Computed values

Within r2SCAN, AlTiN2 in P4/mmm, no. 123 is found to have a theoretical band gap of 0.00 eV.
A configurationally random alloy of NixMg1−xWO4 (x = 0.25) in P2/c, no. 13 was studied in HSE06, where its theoretical band gap equals 4.50 eV.
Within r2SCAN, the (10-10) surface of Hf2RuAl3 in P63/mmc (9.0 Å film) is found to have a theoretical band gap of 0.00 eV.
Ta2WVS8 in Imm2, no. 44 was studied in TM, where its theoretical band gap equals 0.00 eV.